Simulation summary

Q: What does rigid-ion Morse (force field) give for MgZnO2 (Amm2)?
A: The unit cell volume is 222.9 Å³ and the number of formula units Z is 6.

Task: estimate the r2SCAN0 result for orthorhombic B5N3PAs (Imm2, No. 44).
Answer: unit cell volume (20 atoms) 163.8 Å³

Task: estimate the HSE06 hybrid DFT result for monoclinic Co4Al4SiGe (C2/m, No. 12).
Answer: unit cell volume 255.2 Å³, number of formula units Z 2 and volume per atom 12.76 Å³

Task: estimate the DFT-LDA result for SrCaAg2P2 (P-3m1).
Answer: unit cell volume 124.7 Å³, number of atoms in the cell 6 and volume per atom 20.79 Å³